First-principles data

We ran r²SCAN on V4AlGeC2 (space group P-3m1) and found that its volume of the unit cell (16 atoms) is 188.5 Å³.